DFT results

crystal, space group, theory, result
SrPbBr, R-3m, PBEsol, cell volume V (hexagonal axes) 600.2 Å³; number of atoms in the cell 18; volume per atom 33.34 Å³
CsPt2Se3, "R-3m, rhombohedral", PET-OMAD-S+D3(BJ) (machine-learned potential), "unit cell volume (hexagonal axes, Z = 6) 929.3 Å³; volume per atom 25.81 Å³"